Crystal, Space group, Functional, Unit cell volume (Z = 2) [Å³], Volume per atom [Å³]
MgNiZrTi3O10, P2/m, HSE06, 377.0, 11.78